Simulation summary

BaCuScTeS2 in Cmcm was studied in r2SCAN, where its unit-cell volume (Z = 4) equals 610.1 Å³.
Within MACE-MPA-0 (machine-learned potential), ZnCdC2O6 in R-3 is found to have a unit-cell volume (hexagonal axes) of 326.7 Å³, a number of formula units Z of 3 and a volume per atom of 10.89 Å³.
TaNb2W3 in P2/m was studied in PET-OMat-S (machine-learned potential), where its unit-cell volume equals 102.7 Å³, its number of formula units Z equals 1 and its volume per atom equals 17.12 Å³.
Within non-SCC DFTB (tight binding), α-cristobalite SiO2 in P41212 is found to have a unit-cell volume of 162.2 Å³ and a number of formula units Z of 4.
rhombohedral TiF3 in R-3c was studied in PBE, where its unit-cell volume (hexagonal axes, 24 atoms) equals 368.6 Å³.
Within optB88-vdW, RhInSn in Ima2 is found to have a unit-cell volume of 251.9 Å³ and a number of atoms in the cell of 12.
cesium sulphate (Cs2SO4) in P63mc was studied in r2SCAN+rVV10, where its unit-cell volume (Z = 2) equals 280.6 Å³ and its volume per atom equals 20.04 Å³.
Cs2PbBr2F2 in I4/mmm was studied in r2SCAN+rVV10, where its unit-cell volume equals 427.0 Å³ and its number of atoms in the cell equals 14.
Cs2Sn2Cl3Br3 in P4mm was studied in PET-OMat-S (machine-learned potential), where its unit-cell volume (10 atoms) equals 387.0 Å³ and its volume per atom equals 38.70 Å³.
Ga2AsBi in I-42d was studied in LDA, where its unit-cell volume (16 atoms) equals 416.8 Å³.
ordered BeTe0.25Se0.75 in P-43m was studied in PBEsol, where its unit-cell volume (8 atoms) equals 145.5 Å³.
Within PET-OMAD-S (machine-learned potential), Tl2Ga2Se2TeS in Fmm2 is found to have a unit-cell volume of 833.1 Å³ and a number of formula units Z of 4.
Ti5C4O in C2/m was studied in r2SCAN, where its unit-cell volume equals 201.2 Å³, its number of formula units Z equals 2 and its volume per atom equals 10.06 Å³.
Within rev-vdW-DF2, BaZrO2 in R3m is found to have a unit-cell volume (hexagonal axes, Z = 3) of 249.2 Å³.
CuZn2AlSe4 in I-42m was studied in r2SCAN, where its unit-cell volume equals 354.7 Å³ and its number of formula units Z equals 2.
Within SevenNet-l3i5 (machine-learned potential), lithium chromite (LiCrO2) in C2/m (remark: doubtful) is found to have a unit-cell volume of 73.93 Å³ and a number of atoms in the cell of 8.